Values from experiment

- UBe13: Sommerfeld coefficient (measured) 1000 mJ/(mol K²)
- Nb0.91Ti0.09: Sommerfeld coefficient (measured) 8.5 mJ/(mol K²)
- NbSe2: Sommerfeld coefficient (measured) 20.49 mJ/(mol K²)
- V0.5Ti0.5 (Im-3m, bcc, normal state): Sommerfeld coefficient (measured) 10.8 mJ/(mol K²)
- Sr2RuO4 (polycrystal): Sommerfeld coefficient (measured) 45.01 mJ/(mol K²)
- Ce3Al11 (La3Al11 type, low-temperature value, magnetically ordered phase): Sommerfeld coefficient (measured) 354 mJ/(mol K²)
- Ce0.95La0.05Ru2Si2 (zero field): Sommerfeld coefficient (measured) 500 mJ/(mol K²)
- Yb4As3 (trigonally distorted anti-Th3P4 type, approximate value, charge-ordered low-temperature phase): Sommerfeld coefficient (measured) 200.2 mJ/(mol K²)